Simulation summary

## Cs3OsF7 [P4/mbm]
r²SCAN results
mean Cs Bader volume: 34.9 Å^3
mean Os Bader volume: 11.7 Å^3
mean F Bader volume: 15.8 Å^3

## BaRh2Se4 [Pmmn]
HSE06 results
calculated min. direct gap: 1.76 eV
calculated electronic band gap E_g with SOC included: 1.59 eV

## C8H14N4O6P2 [P-1]
r2SCAN+rVV10 results
mean net atomic charge of C from Bader analysis: -0.01 e
mean net atomic charge of H from Bader analysis: 0.33 e
mean net atomic charge of P from Bader analysis: 3.65 e
mean net atomic charge of O from Bader analysis: -1.51 e
mean net atomic charge of N from Bader analysis: -0.69 e

## Fe2PdPt [Cmmm]
r²SCAN results
elastic stiffness C44: 100 GPa
elastic stiffness C55: 41.7 GPa
elastic stiffness C66: 102 GPa

## Zn5Te4S [Imm2], interstitial S, in the growth that favours it most
r2SCAN+rVV10 with HSE06 band edges results
remark: further charges may be stable
formation energy with the Fermi level at midgap: 1.82 eV

## ordered Cd0.5Zn0.5GeP2 [I-4]
r²SCAN results
energy separation ΔE to the next valence band: 0.01 eV

## ZrSnSi4CGe5 [R3]
optB86b-vdW results
DOS within ~0.4 eV of E_F: 0.468 states/eV per atom

## MgBe2P2 [P-3m1]
r2SCAN + spin-orbit coupling results
remark: The undoped crystal's own electrons and holes change the coefficient by 10 μV/K or more up to 10¹⁸ per cm³ at 900 K, and the second set's often at heavier doping and lower temperature too. Those values hang on the gap, and on giving electrons and holes the same relaxation time. r2SCAN usually makes a gap too narrow. HSE06 gives these bands a gap of 1.26 eV
carrier concentration n = p in the undoped material at 600 K: 1.6e+15 cm^-3
carrier concentration n = p in the undoped material at 900 K: 9.4e+16 cm^-3

## Ni4AuSe8 [F-43m]
r²SCAN results
density of states at the Fermi level with spin-orbit coupling: 0.63 per eV per atom

## Ca3Mg2Cu7 [R-3m]
r²SCAN results
electric field gradient V_zz at Mg: -1.00 ×10²¹ V/m²
EFG asymmetry (Mg): 0.00
magnitude of the Mg quadrupole coupling constant: 4.83 MHz
highest NQR transition frequency for Mg: 1.45 MHz

## ZrTa3V8 [P3m1]
r²SCAN results
reflectance at a wavelength of 450 nm: 63 %
reflectance at a wavelength of 550 nm: 63 %
reflectance at a wavelength of 633 nm: 62 %
reflectance at a wavelength of 650 nm: 62 %

## cubic ZrOS
r²SCAN results
incompressibility: 143 GPa

## TiTa4B6 [Cmmm]
r²SCAN results
imaginary dielectric function ε_2 (interband only) at 0.5 eV: 59
imaginary dielectric function ε_2 (interband only) at 0.75 eV: 46
imaginary dielectric function ε_2 (interband only) at 1 eV: 36
imaginary dielectric function ε_2 (interband only) at 1.25 eV: 32
imaginary dielectric function ε_2 (interband only) at 1.5 eV: 27
imaginary dielectric function ε_2 (interband only) at 2 eV: 20

## hexagonal Hf2S (0001) deposited on tetragonal AgYTe2 (001)
r2SCAN+rVV10 with HSE06 band edges results
remark: this method failed a lab check: a barrier's change between two metals on one substrate
Schottky barrier to the conduction band: 0.317 eV
Schottky barrier to the valence band: 1.12 eV

## BaCa2MgSe4 [Cmcm]
HSE06 results
calculated VBM–CBM gap: 2.8 eV

## KMoO2(PO4) [Fddd]
r²SCAN results
ΔE_hull: 0.0 meV/atom
atomisation energy per atom: 5.31 eV/atom
D_calc: 3.26 g/cm³

## Pd6BP [P-31c]
r²SCAN results
unscreened plasma energy of the conduction electrons: 3.11 eV
plasmonic quality factor −ε_1/ε_2 at 633 nm: 0.19
solar absorptance of an opaque sample: 44 %
fraction of daylight transmitted by a 10-nm-thick film: 32 %
width of the hyperbolic region: 0.00 eV
interband ε_2 averaged over 800–2500 nm: 38

## TiVIr6 [P4/mmm]
r²SCAN results
shear elastic modulus: 214 GPa
modulus of elasticity in tension: 529 GPa
Poisson ratio (ν): 0.24
D_calc: 18.5 g/cm³
bulk modulus under hydrostatic loading: 335 GPa
universal elastic anisotropy index: 0.44

## Y2Ni3Rh [R-3m]
r²SCAN results
magnetization M: 0.0 μB/atom

## Ba8SrIn4N [I4/m]
r²SCAN results
remark: metallic, and in good metals electrons carry most of the heat
B/G ratio: 1.85
longitudinal sound velocity: 2.61 km/s
v_t: 1.46 km/s
average sound speed v_avg: 1.63 km/s
Debye temperature (Θ_D): 140 K
κ_ph,min: 0.26 W/(m·K)

## AgMoO3F [P2_1/m]
r²SCAN results
electron effective mass at 3° from the a axis: 0.92 m0
m_e* along b: 2.5 m0
electron effective mass in a direction tilted 3 degrees from the perpendicular to the ab plane: 8.5 m0

## Y2PtCu [Pmc2_1]
r²SCAN results
reflectance at a wavelength of 450 nm: 42 %
reflectance at a wavelength of 550 nm: 48 %
reflectance at a wavelength of 633 nm: 55 %
reflectance at a wavelength of 650 nm: 58 %

## beta′-TiNi2Al
MACE-MPA-0 (machine-learned potential) results
remark: without LO-TO splitting
highest Γ-point phonon frequency: 289 cm⁻¹

## BaSi(PO4)2 [C2/m], V_Ba, growth conditions giving the lowest defect formation energy
r2SCAN with HSE06 band edges results
charge-state -1 formation energy (E_F at the VB maximum): 4.83 eV
charge-state -2 formation energy (E_F at the VB maximum): 6.71 eV